Computed values

Ge2LaMnNi (space group #119) | r²SCAN | hull distance 19 meV/atom | cohesive energy E_c 4.58 eV per atom | electronic DOS g(E_F) 0.36 per eV per atom | bare Sommerfeld coefficient 4.20 mJ/(mol K²) | ρ 7.18 g/cc
PtRh6W (space group #12) | r²SCAN | hull distance 42 meV/atom | cohesive energy E_c 5.93 eV per atom | electronic DOS g(E_F) 1.18 per eV per atom | bare Sommerfeld coefficient 22.16 mJ/(mol K²) | ρ 14.64 g/cc | ΔH_f (incl. SOC) -0.142 eV per atom
Au10CaSn (space group #47) | r²SCAN | hull distance 76 meV/atom | cohesive energy E_c 3.47 eV per atom | electronic DOS g(E_F) 0.38 per eV per atom | bare Sommerfeld coefficient 10.6 mJ/(mol K²) | ρ 14.26 g/cc | ΔH_f (incl. SOC) -0.176 eV per atom
Cr3MnRh12 (space group #123) | r²SCAN | hull distance 4 meV/atom | cohesive energy E_c 5.10 eV per atom | electronic DOS g(E_F) 1.05 per eV per atom | bare Sommerfeld coefficient 39.5 mJ/(mol K²) | ρ 11.02 g/cc
Cu2SbY5 (space group #140) | r²SCAN | hull distance 1 meV/atom | cohesive energy E_c 4.35 eV per atom | electronic DOS g(E_F) 0.88 per eV per atom | bare Sommerfeld coefficient 16.64 mJ/(mol K²) | ρ 5.70 g/cc | ΔH_f (incl. SOC) -0.487 eV per atom
H6Ti5 (space group #71) | r²SCAN | hull distance 11 meV/atom | cohesive energy E_c 3.85 eV per atom | electronic DOS g(E_F) 0.42 per eV per atom | bare Sommerfeld coefficient 10.8 mJ/(mol K²) | ρ 4.04 g/cc
La2MgIr3Sb4 (space group P-4m2) | r²SCAN | hull distance 71 meV/atom | cohesive energy E_c 4.89 eV per atom | electronic DOS g(E_F) 0.35 per eV per atom | bare Sommerfeld coefficient 8.2 mJ/(mol K²) | ρ 9.99 g/cc | ΔH_f (incl. SOC) -0.760 eV per atom
AuSc4Se3 (space group #13) | r²SCAN | hull distance 38 meV/atom | cohesive energy E_c 4.94 eV per atom | electronic DOS g(E_F) 0.52 per eV per atom | bare Sommerfeld coefficient 9.84 mJ/(mol K²) | ρ 6.12 g/cc | ΔH_f (incl. SOC) -1.568 eV per atom
As5Ba4Pd5 (space group #63) | r²SCAN | hull distance 0.0 meV/atom | cohesive energy E_c 4.07 eV per atom | electronic DOS g(E_F) 0.37 per eV per atom | bare Sommerfeld coefficient 12.0 mJ/(mol K²) | ρ 7.15 g/cc
Gd2Ir2Mg3RhY (space group #38) | r²SCAN | hull distance 0.0 meV/atom | cohesive energy E_c 4.78 eV per atom | electronic DOS g(E_F) 0.45 per eV per atom | bare Sommerfeld coefficient 9.54 mJ/(mol K²) | ρ 8.61 g/cc | ΔH_f (incl. SOC) -0.652 eV per atom
AlCo3La3 (space group #63) | r²SCAN | hull distance 89 meV/atom | cohesive energy E_c 4.33 eV per atom | electronic DOS g(E_F) 0.64 per eV per atom | bare Sommerfeld coefficient 10.57 mJ/(mol K²) | ρ 6.67 g/cc
β-Zr (space group Im-3m) | r²SCAN | hull distance 131 meV/atom | cohesive energy E_c 5.56 eV per atom | electronic DOS g(E_F) 1.69 per eV per atom | bare Sommerfeld coefficient 3.98 mJ/(mol K²) | ρ 6.61 g/cc; vs expt.: density 6.44 g/cm³ (β, bcc, high-temperature phase); Zr (P63/mmc): cohesive energy 611 kJ/mol (298 K); Zr (phase not stated): Sommerfeld coefficient 2.9 mJ/(mol K²) (1.8 to 4.2 K, low-temperature calorimetry)